Within DFT-LDA, As₂Ga₃N [Cm, no. 8] is found to have a unit cell volume (Z = 4) of 434.5 Å³.
CoPt₇ [I4/mmm, no. 139] was studied in SevenNet-l3i5 (machine-learned potential) (remark: not the ground state), where its conventional cell volume (16 atoms) equals 243.2 Å³.
Within HSE06 hybrid DFT, In₃Ir₆S₄Sb [P2/m, no. 10] is found to have a unit cell volume of 250.0 Å³ and a number of atoms in the cell of 14.
argyrodite-type Ag₇AsS₆ was studied in SCAN, where its cell volume V (56 atoms) equals 1150 Å³ and its volume per atom equals 20.54 Å³.
EuCr2Si2B [P4/mmm] was studied in DFT (PBE), where its unit cell volume equals 87.48 Å³, its number of formula units Z equals 1 and its volume per atom equals 14.58 Å³.
GaIn3As4 [Pmm2] was studied in DFT (PBE), where its unit cell volume equals 227.2 Å³ and its number of formula units Z equals 1.
Li2SeO4 [R-3] was studied in r2SCAN meta-GGA, where its cell volume (hexagonal axes, 126 atoms) equals 1570 Å³.
Within PET-MAD-S 1.6 (machine-learned potential), Cu₄Hf₃In₄Pd₄Zr [P4̄3m, no. 215] is found to have a unit cell volume of 270.6 Å³, a number of formula units Z of 1 and a volume per atom of 16.92 Å³.
YScPd [Pnma] was studied in r2SCAN meta-GGA, where its unit cell volume (Z = 4) equals 274.8 Å³.
Within DFT (PBEsol), Li2HfWO6 [R-3] is found to have a unit cell volume (hexagonal axes, 30 atoms) of 321.7 Å³ and a volume per atom of 10.72 Å³.
Within PET-MAD-S 1.6 (machine-learned potential), lanthanum orthotantalate [Cmc2₁, no. 36] is found to have a volume of the unit cell (24 atoms) of 327.0 Å³ and a volume per atom of 13.63 Å³.
Cd₂LiRu [Fm3̄m, no. 225] was studied in PET-OMAD-S (machine-learned potential), where its unit-cell volume (Z = 4) equals 259.4 Å³ and its volume per atom equals 16.21 Å³.
Fe₂Ga₂Ge₃ [P4̄m2, no. 115] was studied in r2SCAN meta-GGA, where its volume of the conventional unit cell (Z = 11) equals 1372 Å³.
Within r2SCAN meta-GGA, molybdenum tetraphosphide [C2/c, no. 15] is found to have a cell volume V of 325.8 Å³ and a number of atoms in the cell of 20.
NaCl-type stannous selenide was studied in DFT (PBEsol), where its cell volume V (Z = 4) equals 210.2 Å³.
Within r2SCAN meta-GGA, rosiaite-type lead metaantimonate is found to have a cell volume V of 132.5 Å³ and a number of formula units Z of 1.
IN₃Na₂ [P2₁/c, no. 14] was studied in r2SCAN meta-GGA, where its unit cell volume equals 249.2 Å³ and its number of atoms in the cell equals 12.
Within DFT-LDA, AgBr₄HgLi [I4̄, no. 82] is found to have a cell volume V (Z = 2) of 380.9 Å³.
Within N12, CaMn2Sb2 [P-3m1] (remark: not the ground state) is found to have a unit-cell volume of 108.5 Å³ and a number of atoms in the cell of 5.
HfZr [P-6m2] was studied in DFT (PBEsol), where its unit cell volume equals 44.10 Å³ and its number of atoms in the cell equals 2.
Within Stillinger-Weber (force field), ordered CdSe₀.₅Te₀.₅ [Pmn2₁, no. 31] is found to have a volume of the conventional unit cell of 245.6 Å³ and a number of atoms in the cell of 8.
Within r2SCAN meta-GGA, C₂S₂ScTlZr₂ [R3m, no. 160] is found to have a cell volume V (hexagonal axes, Z = 3) of 415.4 Å³.
Within r2SCAN meta-GGA, Ga₃Ni₁₂Sn [P4/mmm, no. 123] is found to have a cell volume of 183.2 Å³ and a number of atoms in the cell of 16.
Within HSEsol, Hg₂Mg₃Te₅ [R3m, no. 160] is found to have a cell volume V (hexagonal axes) of 1002 Å³ and a number of formula units Z of 3.